* Ni₃PtFe₂Cr₂ (space group I4mm): r2SCAN (remark: doubtful: it relaxed to a cell whose proportions differ from the given one's by over 8%) cell volume 195.8 Å³, number of atoms in the cell 16, volume per atom 12.24 Å³
* Co₃Mn₃AsP₂ (space group P6̄2m): MACE-MPA-0 (machine-learned potential) volume of the conventional unit cell 107.6 Å³, number of atoms in the cell 9, volume per atom 11.95 Å³
* PdAuSn4Sb4 (space group C222): PBE volume of the unit cell 531.6 Å³, number of formula units Z 2
* AlNaF₄ (space group Cmcm): r2SCAN volume of the conventional unit cell (24 atoms) 283.4 Å³
* GaGeSiP (space group R3m): r2SCAN unit cell volume (hexagonal axes, 12 atoms) 250.9 Å³
* Zn₂PdNiRh₂Ca₄ (space group Cm): PBEsol unit-cell volume 391.8 Å³, number of formula units Z 2
* V₂Te₉ (space group C2/c): r2SCAN+D3(BJ) unit-cell volume (Z = 4) 1354 Å³
* Co₂GeSi (space group Pmma): SevenNet-l3i5 (machine-learned potential) unit cell volume 96.35 Å³, number of formula units Z 2
* Hf₆Y₅La₂N₁₅ (space group Cm): r2SCAN conventional cell volume (Z = 2) 775.0 Å³, volume per atom 13.84 Å³
* Au₂Nb (space group P6/mmm): r2SCAN cell volume (Z = 1) 51.60 Å³
* SnBrF (space group P212121): r2SCAN volume of the conventional unit cell 310.0 Å³, number of atoms in the cell 12
* BaCaN (space group F-43m): r2SCAN+rVV10 cell volume V 1338 Å³, number of atoms in the cell 48